DFT results

Formula; System; Theory; Formation energy in the +2 charge state with the Fermi level at the valence band maximum [eV]; Formation energy in the +1 charge state with the Fermi level at the valence band maximum [eV]; Formation energy in the 0 charge state with the Fermi level at the valence band maximum [eV]; Formation energy in the -1 charge state with the Fermi level at the valence band maximum [eV]; Formation energy in the -2 charge state with the Fermi level at the valence band maximum [eV]
leiteite (As₂O₄Zn); oxygen vacancy, site 4e at 0.5 0.24 0.69, in the growth that favours it most; r²SCAN+rVV10 with HSE06 band edges; -1.87; 0.24; 1.99; 5.75; 9.20